First-principles data

Compound	Functional	Remark	Result
film of P4̄m2 AlInAs₂(112) [zincblende (110)] on R32 Ga₇Te₁₀(011̄2)	r2SCAN+rVV10 with HSE06 band edges	-	band offset VBM(film) − VBM(substrate) 0.14 eV; band offset CBM(film) − CBM(substrate) 0.05 eV
film of I222 Ag₂BaSnS₄(100) on R3̄m KPrS₂(0001)	r2SCAN+rVV10 with HSE06 band edges	4f levels left out	band offset VBM(film) − VBM(substrate) -0.81 eV; band offset CBM(film) − CBM(substrate) -2.57 eV
film of Fm3̄m LiCl(100) on I4̄2d CuGaS₂(110)	r2SCAN+rVV10 with HSE06 band edges	-	band offset VBM(film) − VBM(substrate) -2.69 eV; band offset CBM(film) − CBM(substrate) 3.02 eV
film of Fd3̄m ZnGa₂O₄(111) on Pmn2₁ Cu₃AsS₄(110)	r2SCAN+rVV10 with HSE06 band edges	-	band offset VBM(film) − VBM(substrate) -1.76 eV; band offset CBM(film) − CBM(substrate) 1.69 eV
film of Fm3̄m Li₂S(111) on Fm3̄m Na₂Se(111)	r2SCAN+rVV10 with HSE06 band edges	-	band offset VBM(film) − VBM(substrate) -0.58 eV; band offset CBM(film) − CBM(substrate) 0.80 eV
R-3m YOF(0001) on Fdd2 PtF4(110)	r2SCAN+rVV10 with HSE06 band edges	-	band offset VBM(film) − VBM(substrate) 0.58 eV; band offset CBM(film) − CBM(substrate) 3.94 eV
film of Fm3̄m SrS(100) on Fm3̄m PbS(100)	r2SCAN+rVV10 with HSE06 band edges	-	band offset VBM(film) − VBM(substrate) -1.70 eV
film of F4̄3m InAs(110) on I4̄2d AgInSe₂(110)	r2SCAN+rVV10 with dielectric-dependent hybrid r2SCAN band edges	not checked against measurements	band offset VBM(film) − VBM(substrate) 0.54 eV; band offset CBM(film) − CBM(substrate) -0.21 eV
film of F4̄3m BN(110) on F4̄3m ScAuSn(110)	r2SCAN+rVV10 with HSE06 band edges	-	band offset VBM(film) − VBM(substrate) -3.37 eV; band offset CBM(film) − CBM(substrate) 2.27 eV
film of C2/c Ba₂ZnO₃(001) on Pm3̄m SrTiO₃(100)	r2SCAN+rVV10 with HSE06 band edges	-	band offset VBM(film) − VBM(substrate) -0.44 eV; band offset CBM(film) − CBM(substrate) 0.70 eV
film of Pnma Sb₂S₃(100) on Pnma GdGaO₃(001)	r2SCAN+rVV10 with HSE06 band edges	4f levels left out	band offset VBM(film) − VBM(substrate) 1.80 eV; band offset CBM(film) − CBM(substrate) -2.24 eV
film of F4̄3m LiAlSi(110) on F4̄3m ZnTe(110)	r2SCAN+rVV10 with HSE06 band edges	-	band offset VBM(film) − VBM(substrate) 0.75 eV; band offset CBM(film) − CBM(substrate) -0.82 eV